Q: What does DFT-LDA give for Zr$_5$CN$_4$ (space group #166)?
A: The G-modulus is 182 GPa and the Young's modulus is 447 GPa.

Task: estimate the r2SCAN meta-GGA result for GaCuPtMg (space group #216).
Answer: G-modulus 31.7 GPa, Young's modulus 88.1 GPa, Poisson's ratio 0.39, density 10.1 g/cm3, incompressibility K 135 GPa and A$_U$ 9.0

Task: estimate the r2SCAN meta-GGA result for Au$_7$Pt (space group #225).
Answer: G-modulus 27 GPa and Young's modulus 77 GPa

Task: estimate the r2SCAN meta-GGA result for Al$_4$C$_2$SeS (space group #82).
Answer: G-modulus 71 GPa and Young's modulus 177 GPa

Q: What does r2SCAN meta-GGA give for Ga$_2$La$_{13}$ (space group #2)?
A: The G-modulus is 12 GPa and the Young's modulus is 32 GPa.

Task: estimate the r2SCAN meta-GGA result for Li$_6$AsS$_5$I (space group #9).
Answer: G-modulus 15.6 GPa, Young's modulus 39.3 GPa, Poisson's ratio 0.26, density 2.50 g/cm3, incompressibility K 27.6 GPa and A$_U$ 0.04

Q: What does r2SCAN meta-GGA give for Cs4PtS (space group P4/mmm)?
A: The G-modulus is 5.5 GPa, the Young's modulus is 14.8 GPa, the Poisson's ratio is 0.33, the density is 4.67 g/cm3, the incompressibility K is 14.7 GPa and the A$_U$ is 0.73.

Task: estimate the r2SCAN+U result for InVF6 (space group R-3).
Answer: G-modulus 28.6 GPa, Young's modulus 62.2 GPa, Poisson's ratio 0.09, density 4.28 g/cm3, incompressibility K 20.0 GPa and A$_U$ 4.5

Task: estimate the r2SCAN+rVV10 result for BiBa$_4$Te$_2$Br (space group #139).
Answer: G-modulus 16.8 GPa, Young's modulus 42.3 GPa, Poisson's ratio 0.26, density 5.31 g/cm3, incompressibility K 28.9 GPa and A$_U$ 1.7

Q: What does r2SCAN+rVV10 give for Si$_3$PCl (space group #12)?
A: The G-modulus is 19 GPa and the Young's modulus is 49 GPa.

Task: estimate the r2SCAN+U result for CuGd$_2$O$_4$ (space group #139).
Answer: G-modulus 70 GPa and Young's modulus 182 GPa

Q: What does r2SCAN meta-GGA give for CaLaO$_4$ (space group #8)?
A: The G-modulus is 27.3 GPa, the Young's modulus is 72.2 GPa, the Poisson's ratio is 0.32, the density is 4.37 g/cm3, the incompressibility K is 60.6 GPa and the A$_U$ is 0.95.

Task: estimate the r2SCAN+U result for VNi$_{23}$Mg$_{12}$O$_{36}$ (space group #8).
Answer: G-modulus 117 GPa and Young's modulus 292 GPa

Q: What does r2SCAN+rVV10 give for MoTe$_4$Br (space group #2)?
A: The G-modulus is 11.3 GPa, the Young's modulus is 29.3 GPa, the Poisson's ratio is 0.30, the density is 6.22 g/cm3, the incompressibility K is 21.1 GPa and the A$_U$ is 4.6.

Task: estimate the r2SCAN meta-GGA result for BaIr2 (space group P6/mmm).
Answer: G-modulus 34.3 GPa, Young's modulus 92.5 GPa, Poisson's ratio 0.35, density 11.1 g/cm3, incompressibility K 91.2 GPa and A$_U$ 1.2

Q: What does r2SCAN meta-GGA give for Co$_4$MoTi$_5$ (space group #123)?
A: The G-modulus is 67.4 GPa, the Young's modulus is 178 GPa, the Poisson's ratio is 0.32, the density is 6.85 g/cm3, the incompressibility K is 162 GPa and the A$_U$ is 0.12.

Task: estimate the r2SCAN meta-GGA result for EuKP$_3$O$_9$ (space group #188).
Answer: G-modulus 11.9 GPa, Young's modulus 32.6 GPa, Poisson's ratio 0.37, density 3.19 g/cm3, incompressibility K 40.4 GPa and A$_U$ 0.56

Q: What does r2SCAN meta-GGA give for Pt$_3$Rh$_3$V$_2$ (space group #6)?
A: The G-modulus is 107 GPa, the Young's modulus is 282 GPa, the Poisson's ratio is 0.32, the density is 14.7 g/cm3, the incompressibility K is 259 GPa and the A$_U$ is 0.14.

Task: estimate the r2SCAN+rVV10 result for Cd$_3$Hg$_2$SeS$_4$ (space group #119).
Answer: G-modulus 14 GPa and Young's modulus 38 GPa

Task: estimate the r2SCAN meta-GGA result for BaLi$_2$Te$_2$ (space group #164).
Answer: G-modulus 18 GPa and Young's modulus 44 GPa

Q: What does r2SCAN meta-GGA give for Mg$_2$Sr$_{13}$ (space group #2)?
A: The G-modulus is 7.4 GPa, the Young's modulus is 18.8 GPa, the Poisson's ratio is 0.26, the density is 2.54 g/cm3, the incompressibility K is 13.0 GPa and the A$_U$ is 2.5.

Q: What does r2SCAN+U give for CrCoAgF$_6$ (space group #163)?
A: The G-modulus is 17.6 GPa, the Young's modulus is 47.8 GPa, the Poisson's ratio is 0.36, the density is 4.46 g/cm3, the incompressibility K is 50.2 GPa and the A$_U$ is 1.0.

Q: What does r2SCAN meta-GGA give for VTaCuS$_4$ (space group #74)?
A: The G-modulus is 39.3 GPa, the Young's modulus is 104 GPa, the Poisson's ratio is 0.32, the density is 5.62 g/cm3, the incompressibility K is 97.9 GPa and the A$_U$ is 0.10.

Task: estimate the r2SCAN meta-GGA result for Sn$_2$InMg$_5$Na$_2$ (space group #139).
Answer: G-modulus 14 GPa and Young's modulus 37 GPa

Q: What does r2SCAN meta-GGA give for Ga$_3$PtPd$_2$Hf$_3$ (space group #174)?
A: The G-modulus is 76 GPa and the Young's modulus is 198 GPa.

Task: estimate the r2SCAN+rVV10 result for C$_{14}$H$_{14}$CdO$_8$ (space group #2).
Answer: G-modulus 9.4 GPa, Young's modulus 24.9 GPa, Poisson's ratio 0.33, density 2.07 g/cm3, incompressibility K 19.3 GPa and A$_U$ 7.7

Q: What does r2SCAN meta-GGA give for Ga$_2$Ir$_3$V (space group #123)?
A: The G-modulus is 104 GPa, the Young's modulus is 274 GPa, the Poisson's ratio is 0.32, the density is 15.4 g/cm3, the incompressibility K is 254 GPa and the A$_U$ is 0.78.

Task: estimate the r2SCAN meta-GGA result for Ni$_5$ZrSi (space group #123).
Answer: G-modulus 68.7 GPa, Young's modulus 183 GPa, Poisson's ratio 0.34, density 7.80 g/cm3, incompressibility K 186 GPa and A$_U$ 0.08

Task: estimate the r2SCAN meta-GGA result for VSiAs (space group P4/nmm).
Answer: G-modulus 123 GPa, Young's modulus 293 GPa, Poisson's ratio 0.19, density 5.98 g/cm3, incompressibility K 158 GPa and A$_U$ 0.12

Q: What does r2SCAN meta-GGA give for Y2GaGe (space group Amm2)?
A: The G-modulus is 59.4 GPa, the Young's modulus is 143 GPa, the Poisson's ratio is 0.20, the density is 5.73 g/cm3, the incompressibility K is 80.0 GPa and the A$_U$ is 0.29.

Task: estimate the r2SCAN meta-GGA result for CaCd3O4 (space group Cmmm).
Answer: G-modulus 57 GPa and Young's modulus 151 GPa

Task: estimate the r2SCAN meta-GGA result for AgGe$_2$O$_6$As (space group #15).
Answer: G-modulus 27.9 GPa, Young's modulus 73.3 GPa, Poisson's ratio 0.31, density 5.27 g/cm3, incompressibility K 59.0 GPa and A$_U$ 1.5